DFT results

CuMnRhO6 (C2/c) | r2SCAN+U | largest local spin moment inside an integration sphere 2.53 μ_B | energy of the lowest competing magnetic order relative to the lowest altermagnetic order -38 meV per magnetic atom
Ba₂Pt₂Au₂BiAsSn₂ (Pm) | r2SCAN meta-GGA | ΔH_f -0.77 eV/atom
ZrF₂ (P6₃/mmc) | r2SCAN+D4 | shear modulus 39 GPa | elastic modulus (E) 94 GPa
Ge(TeO₃)₂ (P2₁/c), chromium dopant on a tellurium site | DD-RSH-CAM | (+2/+1) CTL below the CBM 6.68 eV | (+1/0) CTL above the VBM 2.01 eV | (+1/0) CTL below the CBM 4.81 eV | (0/-1) CTL above the VBM 2.47 eV | (0/-1) CTL below the CBM 4.35 eV
Sn₄ZrS₄Se₆ (P3m1) | MGGAC | conduction-band effective mass 0.64 mₑ
CsOsF₈ (P4/nmm) | r2SCAN meta-GGA | density of states effective mass for electrons 27 mₑ | CB effective density of states at room temperature 3.5e+21 cm^-3 | separation between the lowest conduction band and the next one of the same spin 0.00 eV | m_dh* 24 mₑ | VB effective density of states at room temperature 2.9e+21 cm^-3 | ΔE to next VB (same spin) 0.00 eV
MgRhPt₂B (P4/mmm) | r2SCAN meta-GGA | g(E_F) 0.062 per eV per atom
amorphous Ge–S (38 at.% Ge and 62 at.% S) | r2SCAN+D3 (remark: a learned potential made the glass) | formation energy per atom -0.272 eV/atom